LaAgGa in C2/m | DFT (r2SCAN) | La-site Vzz 4.54 ×10²¹ V/m² | (Vxx − Vyy)/Vzz at the La site 0.44 | magnitude of e²qQ/h at the La site 22.6 MHz | highest nuclear quadrupole resonance frequency of lanthanum 4.74 MHz | Ag-site Vzz 10.1 ×10²¹ V/m² | (Vxx − Vyy)/Vzz at the Ag site 0.36
Na4Ce3PuS8 in R-3m | DFT (r2SCAN) | ΔE_hull 0.0 meV per atom | cohesive energy 4.75 eV atom⁻¹ | density 4.27 g/cc | ΔHf (incl. SOC) -2.048 eV atom⁻¹
MnS in P42/mnm, at 7.5 GPa | DFT (PBEsol) | net spin moment 0.0 μ_B/atom
Ta3WN4 in P-6m2 | DFT (PBEsol) | DOS within ~0.2 eV of EF 0.298 states/eV per atom | polycrystalline shear modulus in the Voigt-Reuss-Hill approximation 223.8 GPa | Young's modulus (Voigt–Reuss–Hill average) 559.3 GPa | C11 665.4 GPa | C12 189.0 GPa | C13 218.4 GPa
La6Ni6P17 in I-43m | DFT (r2SCAN) | temperature coefficient of resistivity at room temperature 0.37 % per K | electrical resistivity at 77 K 14 μΩ cm | lowest 8 nm nanowire resistivity among the three axes at room temperature 170 μΩ cm | 300 K current-weighted mean free path of conduction electrons 6.5 nm | τ_Drude (300 K) 21 fs | electronic thermal conductivity κe at room temperature estimated using the Wiedemann-Franz law 8.0 W/mK
Ca2Pt2Cd in Immm | DFT (r2SCAN) | wavelength of the reflectance dip 620 nm | minimum reflectance of the dip 42 %
C15H15ClN2O3 in P-1 | r2SCAN+rVV10 shifted to the HSE06 gap | direct absorption edge (α = 1 μm⁻¹) 3.97 eV | theoretical absorption edge offset above Eg 0.13 eV | direct absorption edge (α = 10 μm⁻¹) 4.05 eV | direct absorption coefficient at 589 nm 0.00 per μm | ideal solar cell efficiency for a 0.5 μm thick absorber with direct absorption only 0.0 %
TlMnCl4 in Cccm | r2SCAN+U+rVV10 | E_form -1.2 eV atom⁻¹